{"formula": "MgInS2Br", "sg": "R-3m", "xc": "optB86b-vdW", "net magnetic moment [μB per atom]": 0.0}
{"formula": "scandium sesquichloride", "sg": "Pbam", "xc": "r2SCAN", "net magnetic moment [μB per atom]": 0.0}
{"formula": "Ca2CuPS", "sg": "P63/mmc", "xc": "r2SCAN", "net magnetic moment [μB per atom]": 0.0}
{"formula": "Cs3MoO3F3", "sg": "R3", "xc": "r2SCAN", "net magnetic moment [μB per atom]": 0.0}
{"formula": "Li5ON", "sg": "R3m", "xc": "HSE06", "net magnetic moment [μB per atom]": 0.0}
{"formula": "magnesium aluminum selenide MgAl2Se4", "sg": "P3m1", "xc": "r2SCAN", "net magnetic moment [μB per atom]": 0.0}
{"formula": "lithium magnesium oxide Li4MgO3", "sg": "C222_1", "xc": "r2SCAN", "net magnetic moment [μB per atom]": 0.0}
{"formula": "BeGeV2O8", "sg": "P-4", "xc": "r2SCAN", "net magnetic moment [μB per atom]": 0.0}
{"formula": "potassium vanadium trifluoride", "sg": "Cmc2_1", "xc": "r²SCAN+U", "net magnetic moment [μB per atom]": 0.0}
{"formula": "Ni20Si3B6", "sg": "Fm-3m", "xc": "r2SCAN", "net magnetic moment [μB per atom]": 0.0}
{"formula": "intermetallic MnRh2Zn", "sg": "Fm-3m", "xc": "r2SCAN", "net magnetic moment [μB per atom]": 0.0}
{"formula": "Rb2TiO3", "sg": "I4mm", "xc": "r2SCAN", "net magnetic moment [μB per atom]": 0.0}
{"formula": "intermetallic Ti2Au3Sn3", "sg": "Imm2", "xc": "r2SCAN", "net magnetic moment [μB per atom]": 0.0}
{"formula": "lithium cobalt chloride Li5CoCl8", "sg": "Immm", "xc": "r²SCAN+U", "net magnetic moment [μB per atom]": 0.0}
{"formula": "intermetallic CrVBi2", "sg": "P-3m1", "xc": "PBE", "net magnetic moment [μB per atom]": 1.2}
{"formula": "molybdenum palladium copper hydride MoPd3Cu2H", "sg": "Pmm2", "xc": "r2SCAN", "net magnetic moment [μB per atom]": 0.0}
{"formula": "lithium nickel manganese oxide Li3Ni2Mn3O8", "sg": "R-3m", "xc": "r²SCAN+rVV10", "net magnetic moment [μB per atom]": 0.8}
{"formula": "thorium iridium germanide ThIr2Ge2", "sg": "P4/nmm", "xc": "r2SCAN", "net magnetic moment [μB per atom]": 0.0}
{"formula": "cadmium indium chloride CdIn2Cl6", "sg": "P312", "xc": "r²SCAN+rVV10", "net magnetic moment [μB per atom]": 0.0}
{"formula": "Cs3TlTeS", "sg": "Pmn2_1", "xc": "optB86b-vdW", "net magnetic moment [μB per atom]": 0.0}
{"formula": "lithium nickel antimonide LiNiSb", "sg": "R-3m", "xc": "r2SCAN", "net magnetic moment [μB per atom]": 0.0}
{"formula": "barium gold bromide BaAuBr", "sg": "Pnma", "xc": "r²SCAN+rVV10", "net magnetic moment [μB per atom]": 0.0}
{"formula": "MgMnSeS", "sg": "P4/nmm", "xc": "r2SCAN", "net magnetic moment [μB per atom]": 0.0}
{"formula": "sodium silver sulfide NaAgS", "sg": "P4/nmm", "xc": "r2SCAN", "net magnetic moment [μB per atom]": 0.0}